We ran r2SCAN+rVV10 on Al<sub>2</sub>BaSe<sub>2</sub>S<sub>2</sub> [Cccm] and found that its elastic stiffness constant C<sub>11</sub> is 99.2 GPa, its elastic stiffness constant C<sub>12</sub> is 18.9 GPa, its elastic stiffness constant C<sub>13</sub> is 21.5 GPa, its elastic stiffness constant C<sub>22</sub> is 55.5 GPa, its elastic stiffness constant C<sub>23</sub> is 22.5 GPa and its elastic stiffness constant C<sub>33</sub> is 53.1 GPa.
When Sn<sub>6</sub>Mg<sub>5</sub>Ca [Immm] is calculated with r²SCAN, the elastic stiffness constant C<sub>11</sub> is 64.1 GPa, the elastic stiffness constant C<sub>12</sub> is 36.6 GPa, the elastic stiffness constant C<sub>13</sub> is 45.8 GPa, the elastic stiffness constant C<sub>22</sub> is 79.2 GPa, the elastic stiffness constant C<sub>23</sub> is 34.6 GPa and the elastic stiffness constant C<sub>33</sub> is 61.4 GPa.